Simulation summary

Al₂Ca₃P₄ (C2/c, No. 15) was studied in DFT-r2SCAN, where its density ρ equals 2.48 g/cm³, its ΔE vs. competing phases equals -35 meV per atom and its energy of cohesion equals 4.20 eV/atom. Experimentally, Al2Ca3P4 (C2/c) has a density of 2.474 g/cm³ (monoclinic, 200 K, calculated from X-ray cell).

Within r²SCAN+rVV10, Ca₄SbNTe (Cmcm, No. 63) is found to have an elastic constant C11 of 107 GPa, an elastic constant C12 of 24.0 GPa, an elastic constant C13 of 24.9 GPa, an elastic constant C22 of 108 GPa, an elastic constant C23 of 25.0 GPa and an elastic constant C33 of 106 GPa.

Within r²SCAN+rVV10, ULa₂NaSe₆ (R3, No. 146) is found to have an average partial charge on sodium by Bader partitioning of 0.85 e, an average partial charge on lanthanum by Bader partitioning of 1.89 e, an average partial charge on uranium by Bader partitioning of 2.02 e and an average partial charge on selenium by Bader partitioning of -1.11 e.

Within DFT-r2SCAN, ScWTcOs (F-43m) is found to have an average atomic basin volume of scandium from Bader analysis of 8.9 Å3, an average atomic basin volume of tungsten from Bader analysis of 15.4 Å3, an average atomic basin volume of technetium from Bader analysis of 17.2 Å3 and an average atomic basin volume of osmium from Bader analysis of 20.7 Å3.

Cu2Te3 (R-3m) was studied in r²SCAN+rVV10, where its formation enthalpy equals 0.01 eV/atom.

RbH2PO4·H2O (P21/c) was studied in r²SCAN + SOC, where its magnitude of the valence-band spin splitting equals 0.00 meV, its spin-splitting parameter α of the valence band equals 0.00 eV Å, its spin-splitting energy ΔE (CB) equals 0.00 meV and its CB spin-splitting coefficient α equals 0.00 eV Å.

AlCo₂AgTe₄ (I4̄2m, No. 121) was studied in DFT-PBEsol (remark: not the ground state; doubtful; without LO-TO splitting), where its highest Γ-point phonon frequency equals 299 1/cm.

NaMo₂P₃O₁₂ (C2, No. 5) was studied in DFT-HSE06, where its calculated energy band gap equals 1.89 eV.

Within DFT-r2SCAN, ZrAsO₄ (Cm, No. 8) (300 K) is found to have a κ-weighted median phonon group velocity for transport along the most conductive direction of 2.3 km s⁻¹ and a median phonon scattering time for heat-carrying modes in the direction of best heat conduction of 6.6 ps.

Within r²SCAN+rVV10, Y₇SbAs₅ (Cmcm, No. 63) is found to have a Fermi-level density of states g(EF) in the presence of SOC of 0.28 per eV per atom.

AuAg₂Mg₄ (R3̄m, No. 166) was studied in DFT-r2SCAN, where its bare conduction-electron plasma energy Ep equals 5.85 eV, its lowest principal unscreened plasma frequency equals 4.50 eV, its lowest plasmon energy equals 8.63 eV, its quasi-static Q_LSPR (−ε1/ε2) at 633 nm equals 1.0, its solar absorptance of an opaque sample equals 23 % and its luminous transmittance of a 10 nm thick film equals 24 %.

Within DFT-r2SCAN, a neutral tantalum-on-molybdenum antisite defect in MoTa₂Si₂C₅ (P3m1, No. 156) (supercell size: 40 atoms, reference: pure elements) is found to have a ΔEf of -1.08 eV.

Within DFT-r2SCAN, LuNaO₂ (R3̄m, No. 166) (temperature: 300) is found to have a r2SCAN Boltzmann-transport lattice thermal conductivity κl along the best-conducting direction at 300 K of 13.80 W/m·K, an isotope-pure κph at T = 300 K, averaged over directions (BTE, r2SCAN) of 10.89 W/m·K, a four-phonon contribution to the total scattering rate of heat-carrying phonons at 300 K (BTE, r2SCAN) of 8.7 %, a phonon mean free path at which the normalized cumulative κL reaches 0.5 (BTE with r2SCAN, T = 300 K) of 37.3 nm, a lattice contribution to the thermal conductivity along a at 300 K (Boltzmann transport, r2SCAN functional) of 13.80 W/m·K and a κL along b at 300 K (r2SCAN, phonon BTE) of 13.80 W/m·K.

V2C (P-31m) was studied in DFT-r2SCAN, where its shear modulus G equals 134 GPa and its tensile modulus equals 345 GPa.

Within r²SCAN+U and HSE06, NiFeO₅P (Pnma, No. 62) is found to have a vibrational frequency with the highest IR intensity of 1017 1/cm, an integrated intensity of the strongest infrared absorption band of 1324 km/mol, a ΣI_IR of 7219 km/mol and a largest ωLO among the polar modes of 1191 1/cm.

PuCaCs₂Cl₆ (Fm3̄m, No. 225) was studied in r²SCAN+rVV10, where its me* equals 0.63 m0.